Simulation summary

r2SCAN-L gives As$_2$Ca$_2$GePd$_4$Si (Amm2) a conventional cell volume of 373.0 Å³ and a number of formula units Z of 2.

r²SCAN predicts that As$_4$Te$_4$ (P2$_1$/c) has a conventional cell volume (32 atoms) of 1044 Å³.